Calculated properties

Cs2TlBi (P21/m) by HSE06 -> calculated band gap 0.69 eV
Sr2RhPd4Sn3 (P-4m2) by r2SCAN -> states at the Fermi level per eV per atom of its element (Sr 4d) 0.48, states at the Fermi level per eV per atom of its element (Rh 4d) 2.01, states at the Fermi level per eV per atom of its element (Pd 4d) 0.42, states at the Fermi level per eV per atom of its element (Sn 5s) 0.083, states at the Fermi level per eV per atom of its element (Sn 5p) 0.65